Computed values

## triclinic Ra2Cu2VF12 [#2]
r2SCAN+U results
main component Vzz of the EFG tensor at Ra: -9.97 ×10²¹ V/m²
EFG asymmetry parameter η at the Ra site: 0.61
main component Vzz of the EFG tensor at Cu: 20.2 ×10²¹ V/m²
EFG asymmetry parameter η at the Cu site: 0.94
unsigned quadrupole coupling constant (QCC) of Cu: 107 MHz
frequency of the uppermost Cu NQR line: 61.0 MHz

## orthorhombic YZnTe2 [#38]
r2SCAN+rVV10 results
main component Vzz of the EFG tensor at Y: 4.12 ×10²¹ V/m²
EFG asymmetry parameter η at the Y site: 0.32
main component Vzz of the EFG tensor at Zn: -2.80 ×10²¹ V/m²
EFG asymmetry parameter η at the Zn site: 0.45
unsigned quadrupole coupling constant (QCC) of Zn: 8.26 MHz
frequency of the uppermost Zn NQR line: 2.39 MHz

## tetragonal PtCuAg2 [#99]
r²SCAN results
main component Vzz of the EFG tensor at Cu: 0.20 ×10²¹ V/m²
EFG asymmetry parameter η at the Cu site: 0.00
unsigned quadrupole coupling constant (QCC) of Cu: 1.06 MHz
frequency of the uppermost Cu NQR line: 0.532 MHz

## SrSi2O5 [Cmce]
r²SCAN results
main component Vzz of the EFG tensor at Sr: 2.60 ×10²¹ V/m²
EFG asymmetry parameter η at the Sr site: 0.51
unsigned quadrupole coupling constant (QCC) of Sr: 19.2 MHz
frequency of the uppermost Sr NQR line: 3.13 MHz